At the rVV10 level, GdB6 (space group Pm-3m, no. 221) shows a unit cell volume (Z = 1) of 69.72 Å³ and a volume per atom of 9.960 Å³.

According to r2SCAN meta-GGA, HfGeO4 (space group Cmmm, no. 65) has a unit cell volume of 131.8 Å³ and a number of formula units Z of 2.

At the EAM (force field) level, Co7Pd3 (space group P3m1, no. 156) shows a unit-cell volume (Z = 1) of 124.2 Å³.

At the PET-MAD-S 1.6 (machine-learned potential) level, PtPdGe2 (space group Pmn21) shows a unit cell volume of 130.2 Å³ and a number of atoms in the cell of 8.

According to DFT (PBEsol), Co2Pt2SiGe (space group P-6m2, no. 187) has a unit-cell volume of 77.92 Å³ and a number of formula units Z of 1.

At the PBEsol+D3 level, In4Se3S (space group C2/m, no. 12) shows a conventional cell volume of 894.2 Å³, a number of formula units Z of 4 and a volume per atom of 27.94 Å³.

According to r2SCAN+rVV10, KAgPuTe3 (space group Cmcm) has a volume of the conventional unit cell of 778.8 Å³, a number of atoms in the cell of 24 and a volume per atom of 32.45 Å³.

At the r2SCAN meta-GGA level, CsMgCl3·6H2O (space group C2/c, no. 15) shows a volume of the unit cell (Z = 4) of 1236 Å³.

According to r2SCAN meta-GGA, NaMgCoH6 (space group F-43m, no. 216) has a unit cell volume (Z = 4) of 282.6 Å³.

At the r2SCAN+rVV10 level, Sb2SiSe5 (space group P21/c) shows a unit-cell volume of 1770 Å³ and a number of formula units Z of 8.

At the SevenNet-0 (machine-learned potential) level, ordered Zr0.5Ti0.5N (space group C2/m, no. 12) shows a unit cell volume (8 atoms) of 87.74 Å³.

At the r2SCAN meta-GGA level, VAs2O4 (space group P4_2/mbc, no. 135) shows a conventional cell volume (28 atoms) of 398.7 Å³.

According to LAK, ordered Hg0.5Zn0.5S (space group P3m1, no. 156) has a unit cell volume of 95.07 Å³, a number of atoms in the cell of 4 and a volume per atom of 23.77 Å³.

According to DFT (PBE), CsMnTe2 (space group I-4m2, no. 119) has a unit cell volume of 303.4 Å³, a number of atoms in the cell of 8 and a volume per atom of 37.93 Å³.

According to r2SCAN meta-GGA, Ti2Nb2N3 (space group C2/m, no. 12) has a unit-cell volume (14 atoms) of 157.8 Å³.

At the r2SCAN meta-GGA level, MgHf2ZrN (space group P4/mmm, no. 123) shows a unit cell volume of 89.70 Å³ and a number of atoms in the cell of 5.

According to rev-vdW-DF2, PtSeS (space group P2/m, no. 10) has a unit-cell volume (Z = 4) of 245.9 Å³.

At the r2SCAN meta-GGA level, Li2O (space group Pnma) shows a unit cell volume (Z = 4) of 90.92 Å³.

According to r2SCAN+U, Cu2CdO3 (space group Pmmn) has a unit cell volume (12 atoms) of 140.5 Å³ and a volume per atom of 11.71 Å³.

At the r2SCAN+rVV10 level, In3PTe2Se (space group Pmn2_1, no. 31) shows a unit cell volume of 437.2 Å³, a number of atoms in the cell of 14 and a volume per atom of 31.23 Å³.

According to MEAM (force field), CoPd (space group P-6m2) has a cell volume V of 26.32 Å³ and a number of atoms in the cell of 2.

According to r2SCAN meta-GGA, LuB2C4 (space group Pmma, no. 51) has a unit-cell volume of 135.7 Å³, a number of atoms in the cell of 14 and a volume per atom of 9.690 Å³.

According to SevenNet-0 (machine-learned potential), Fe5GaAl2 (space group P4/mmm, no. 123) has a unit cell volume (Z = 2) of 193.0 Å³.

At the r2SCAN+rVV10 level, K2Ag4S3 (space group C2/m, no. 12) shows a conventional cell volume (36 atoms) of 803.5 Å³ and a volume per atom of 22.32 Å³.

At the r2SCAN+rVV10 level, TaSb (space group P-6m2, no. 187) shows a volume of the conventional unit cell of 41.58 Å³ and a number of atoms in the cell of 2.

At the r2SCAN+rVV10 level, C4H4N4O2Zn (space group P2_1/c, no. 14) shows a conventional cell volume of 588.0 Å³, a number of formula units Z of 4 and a volume per atom of 9.800 Å³.

At the r2SCAN meta-GGA level, ScBe2 (space group P6/mmm, no. 191) shows a unit cell volume of 41.40 Å³, a number of atoms in the cell of 3 and a volume per atom of 13.80 Å³.

At the PET-OMAD-S+D3(BJ) (machine-learned potential) level, InAl2Se3 (space group C2/m, no. 12) shows a unit cell volume (Z = 4) of 585.7 Å³ and a volume per atom of 24.40 Å³.

At the DFT (PBEsol) level, Ta2Mn3Au (space group P6_3/mmc, no. 194) shows a unit cell volume (Z = 2) of 164.5 Å³.

According to PBE+D3(BJ), In2PAs (space group P3m1, no. 156) has a cell volume V of 107.6 Å³ and a number of formula units Z of 1.

At the r2SCAN meta-GGA level, Ta14Re2PdSe2 (space group I4/mmm, no. 139) shows a unit cell volume of 681.0 Å³ and a number of formula units Z of 2.

According to r2SCAN+U, BeTiBO4 (space group Aea2, no. 41) has a unit cell volume of 504.0 Å³ and a number of formula units Z of 8.